Compound; Space group; System; Theory; Remark; Result
SrLaMgTaO6; Pc, monoclinic; aluminum substitutional on magnesium; r2SCAN with HSE06 band edges; further charges may be stable; "ZPL for capture of a valence-band hole (initial charge state 0) 4.95 eV; relaxation energy E_rel (hole capture, initial charge 0) 1.05 eV; mean energy of the phonons coupled to hole capture by a centre of charge 0 67 meV; lower-bound estimate of the Huang–Rhys parameter S for hole trapping in charge state 0 15.7; classical barrier for nonradiative hole capture in charge state 0 3.64 eV; vertical emission energy for radiative hole capture by the 0 state 3.91 eV"
Na2Sn2O5; C2/m, monoclinic; -; DFT (r2SCAN); -; calculated bandgap energy 1.71 eV
silica (SiO2); C2, monoclinic; -0.8% biaxial strain parallel to (010); SevenNet-0+D3(BJ) (machine-learned potential); -; softest optical mode frequency at q = 0 (negative if unstable) 32.10 cm⁻¹
V5W4Pd; P4/mmm, tetragonal; -; r2SCAN + SOC; -; spin contribution to the magnetization 0.13 T
MgHfIrAl; F-43m, cubic; -; DFT (r2SCAN); -; "electron effective mass for density of states calculations 2.7 m0; effective density of states at the conduction band edge at room temperature 1.1e+20 per cm³; energy offset of the second conduction band from the first 0.60 eV; hole eff. mass 0.83 m0; hole density-of-states effective mass 3.6 m0; effective density of states for holes at room temperature 1.7e+20 per cm³"
ordered Cs0.5K1.5CdSn; Pm, monoclinic; -; r2SCAN shifted to the HSE06 gap; -; "calculated onset energy in excess of the band gap E_g 0.33 eV; direct optical absorption onset E_onset at 10 μm⁻¹ 1.58 eV; 589 nm absorption coefficient due to k-conserving transitions 45 per μm; ideal PCE at 0.5 μm absorber thickness (direct transitions only) 9.2 %"
Mo6IrRh; Pm-3, cubic; -; rev-vdW-DF2; -; electronic density of states near the Fermi level (within about 0.2 eV) 1.273 states/eV per atom
MoNb2TaC4; Pmmm, orthorhombic; -; DFT (PBEsol); -; heat of formation -0.47 eV per atom